First-principles data

Boltzmann equation in the hybrid HSE06 gives scheelite LuVO4 (temperature: 300) a directionally averaged HSE06 κL at 300 K of 5.55 W/mK, a lattice thermal conductivity along the least conductive direction at 300 K (BTE, HSE06) of 4.57 W/mK, an anisotropy factor κ_lat(max)/κ_lat(min) at T = 300 K from the BTE with the HSE06 hybrid functional of 1.32, a mean relative phonon linewidth at 300 K (HSE06) of 2.0 % and a relative coherence contribution to the lattice thermal conductivity at 300 K (BTE, HSE06) of 6.55 %. In experiments on LuVO4 (zircon type, I41/amd), the thermal conductivity is 7.96 W/(m K) (along a).
Boltzmann equation in the hybrid HSE06 gives ZnHfN2 (P3m1) (temperature: 300) a directionally averaged HSE06 κL at 300 K of 10.0 W/mK, a lattice thermal conductivity along the least conductive direction at 300 K (BTE, HSE06) of 8.76 W/mK, an anisotropy factor κ_lat(max)/κ_lat(min) at T = 300 K from the BTE with the HSE06 hybrid functional of 1.21, an average fractional linewidth Γ/ω at T = 300 K from the HSE06 phonon BTE of 2.91 % and a relative coherence contribution to the lattice thermal conductivity at 300 K (BTE, HSE06) of 2.10 %.